Simulation summary

Crystal, Symmetry, Theory, Remark, Result
InSn₃, Fm3̄m, GGA-PBEsol, -, volume of the unit cell 421.6 Å³; number of atoms in the cell 16
Fe₂MnAl, I4/mmm, r²SCAN, -, volume of the unit cell 101.2 Å³; number of formula units Z 2
MgCdZn₄Te₆, P3m1, GGA-PBEsol, -, volume of the unit cell (12 atoms) 357.3 Å³
Y₂Pd₃Al₉, C2/c, r²SCAN, -, volume of the unit cell (56 atoms) 950.3 Å³
ordered HgSe₀.₈Te₀.₂, R3m, r²SCAN, -, "volume of the unit cell (hexagonal axes, 30 atoms) 925.2 Å³"
CaC2-type BaO₂, -, optB88-vdW, -, volume of the unit cell 101.8 Å³; number of formula units Z 2; volume per atom 16.97 Å³
Ti₃Ru₃GeSi₂, P6̄2m, PET-OMat-S (machine-learned potential), -, volume of the unit cell (Z = 1) 132.8 Å³
La₃Ge₂Si₂, Immm, r²SCAN, -, volume of the unit cell 346.2 Å³; number of atoms in the cell 14
Ni₃PdGe₂Si₂, Pm, GGA-PBEsol, -, volume of the unit cell 105.4 Å³; number of formula units Z 1
RhFe3, Pmmn, GGA-PBEsol, doubtful, volume of the unit cell 88.82 Å³; number of atoms in the cell 8; volume per atom 11.10 Å³
hexagonal diamond Sn, -, GGA-PBE, -, volume of the unit cell (4 atoms) 149.2 Å³
Ca₂Cu₅Co₄AuGe₄O₂₄, P2/m, r²SCAN, -, volume of the unit cell (Z = 1) 373.6 Å³
Zn₂Hg₄STe₅, P3m1, PET-OMAD-S (machine-learned potential), -, volume of the unit cell (Z = 1) 368.9 Å³; volume per atom 30.74 Å³
GeNbO₄, I4₁/a, r2SCAN+rVV10, -, volume of the unit cell (Z = 4) 239.5 Å³
NaCl-type BaS, -, revPBE+D3, -, volume of the unit cell (8 atoms) 257.2 Å³
γ-SnF2, P41212, GGA-PBEsol, -, volume of the unit cell 208.8 Å³; number of atoms in the cell 12; volume per atom 17.40 Å³